{"formula": "GaNbO4", "sg": "P2/c", "xc": "GGA-PBEsol", "cell volume V [Å³]": 127.1, "number of atoms in the cell": 12, "volume per atom [Å³]": 10.59}
{"formula": "SrCaSi", "sg": "Pnma", "xc": "r²SCAN", "cell volume V [Å³]": 404.9, "number of atoms in the cell": 12}
{"formula": "Ho₂MoC₂", "sg": "P4₂/mnm", "xc": "r²SCAN", "cell volume V (20 atoms) [Å³]": 318.6}
{"formula": "InGaSTe", "sg": "R3m", "xc": "r2SCAN+D3(BJ)-ATM+SOC", "cell volume V (hexagonal axes) [Å³]": 344.0, "number of formula units Z": 3}
{"formula": "LiCu₂Sb₂", "sg": "I4/mmm", "xc": "PET-OMat-S (machine-learned potential)", "cell volume V [Å³]": 211.8, "number of formula units Z": 2, "volume per atom [Å³]": 21.18}
{"formula": "Zr3BeP2", "sg": "Pnma", "xc": "r²SCAN", "cell volume V (Z = 4) [Å³]": 386.6}
{"formula": "TaCo₂Al", "sg": "P4/mmm", "xc": "PET-OMat-S (machine-learned potential)", "cell volume V (Z = 1) [Å³]": 51.59}
{"formula": "Bi₄Te₃SeS₂", "sg": "Cm", "xc": "PET-MAD-S 1.6+D3(BJ) (machine-learned potential)", "cell volume V [Å³]": 611.1, "number of formula units Z": 2}